DFT results

We ran MACE-MPA-0 (machine-learned potential) on LuTe (P-6m2) and found that its unit cell volume (2 atoms) is 55.44 Å³. When Ir4HgTl3 (P4/mmm) is calculated with r2SCAN meta-GGA, the unit cell volume (Z = 1) is 141.9 Å³ and the volume per atom is 17.74 Å³. When LiCo2CrO4 (P-1, #2) is calculated with r²SCAN+U, the unit cell volume (Z = 2) is 147.7 Å³. When YOI (P4/nmm, #129) is calculated with r²SCAN+D4, the unit cell volume is 143.7 Å³ and the number of formula units Z is 2. We ran HSEsol on SnAg3Au3In5 (P3m1, #156) and found that its unit cell volume is 263.5 Å³ and its number of atoms in the cell is 12. We ran DFT-LDA on TiTaCo2Ge2 (P4mm, #99) and found that its unit cell volume (6 atoms) is 80.55 Å³. We ran PET-OMAD-S (machine-learned potential) on TaPbS2 (P63/mmc, #194) and found that its unit cell volume is 170.1 Å³ and its number of formula units Z is 2. We ran SCAN on AlBN2 (P-4m2, #115) and found that its unit cell volume is 32.12 Å³, its number of atoms in the cell is 4 and its volume per atom is 8.029 Å³. When BaHfAs2 (R-3m, #166) is calculated with revTPSS, the unit cell volume (hexagonal axes) is 312.7 Å³ and the number of formula units Z is 3. When chalcopyrite AgInSe2 is calculated with PET-OMat-S+D3(BJ) (machine-learned potential), the unit cell volume (Z = 4) is 444.4 Å³. We ran rigid-ion Morse (force field) on GeSiO4 (Cc, #9) (remark: doubtful: it relaxed to a cell whose proportions differ from the given one's by over 8%) and found that its unit cell volume is 503.7 Å³ and its number of formula units Z is 4. We ran PBEsol+U on ferruccite (NaBF4) (Cmcm, #63) and found that its unit cell volume is 280.5 Å³ and its number of formula units Z is 4. We ran DFT (PBEsol) on CsK2I3 (I4/mmm) and found that its unit cell volume is 575.4 Å³ and its number of atoms in the cell is 12. When Ag2CuSn (P4/mmm, #123) is calculated with r²SCAN+SOC, the unit cell volume (4 atoms) is 69.13 Å³. We ran rev-vdW-DF2 on Hg3HfCl6 (P-1) and found that its unit cell volume is 268.5 Å³, its number of formula units Z is 1 and its volume per atom is 26.85 Å³. We ran r2SCAN meta-GGA on CaBiS2Cl (C2/m) and found that its unit cell volume (Z = 4) is 534.7 Å³ and its volume per atom is 26.73 Å³. We ran MACE-MPA-0 (machine-learned potential) on In3Ga2P4Sb (Cm, #8) and found that its unit cell volume is 518.3 Å³ and its number of formula units Z is 2. We ran r²SCAN+rVV10 on PtBi2 (P-3m1, #164) and found that its unit cell volume (Z = 1) is 79.53 Å³. When Zr3SnO8 (R-3) is calculated with PET-OMat-S (machine-learned potential), the unit cell volume (hexagonal axes, Z = 3) is 425.6 Å³. When Mg3TiRh4 (P4/mmm, #123) is calculated with r2SCAN meta-GGA, the unit cell volume is 116.7 Å³ and the number of formula units Z is 1. We ran PET-OMat-S (machine-learned potential) on Ta5V (P4/mmm) and found that its unit cell volume is 105.1 Å³ and its number of formula units Z is 1. We ran SevenNet-0 (machine-learned potential) on cubic KNbO3 and found that its unit cell volume (5 atoms) is 66.82 Å³. When YBi2O4Br (P4/mmm) is calculated with r²SCAN+rVV10, the unit cell volume is 136.7 Å³ and the number of atoms in the cell is 8. We ran DFT (PBE) on Si3Sn (Fm-3m) and found that its unit cell volume is 292.9 Å³ and its number of formula units Z is 4. We ran r²SCAN+rVV10 on CsRb2Sb2Br9 (P-3m1, #164) and found that its unit cell volume is 502.7 Å³ and its number of formula units Z is 1. When YPdAg4 (F-43m, #216) is calculated with DFT (PBEsol), the unit cell volume is 438.2 Å³, the number of atoms in the cell is 24 and the volume per atom is 18.26 Å³. We ran PET-MAD-S 1.6 (machine-learned potential) on CuCd2AlS4 (I-4, #82) and found that its unit cell volume (Z = 2) is 344.6 Å³. We ran SevenNet-l3i5 (machine-learned potential) on Pb2ZrTiO6 (P4/mmm, #123) and found that its unit cell volume is 137.0 Å³ and its number of atoms in the cell is 10. When Ba2Au4GaGe3 (P-4m2) is calculated with r2SCAN meta-GGA, the unit cell volume (Z = 1) is 226.8 Å³. When InGa2P3 (Imm2, #44) is calculated with r2SCAN meta-GGA, the unit cell volume is 263.1 Å³, the number of atoms in the cell is 12 and the volume per atom is 21.93 Å³. When Zn2Mn3O8 (P4332) is calculated with r2SCAN meta-GGA, the unit cell volume (52 atoms) is 545.5 Å³ and the volume per atom is 10.49 Å³. When hP12-WB2 (P63/mmc) is calculated with vdW-DF-cx, the unit cell volume is 109.8 Å³ and the number of atoms in the cell is 12.